Computed values

crystal  symmetry  theory  volumetric mass density [g cm⁻³]  formation energy ΔE_cp relative to the most competing phases [meV per atom]  atomization energy per atom [eV per atom]
Cs2MnCrO4  Cmc21, no. 36  r2SCAN+rVV10  4.72  33  4.56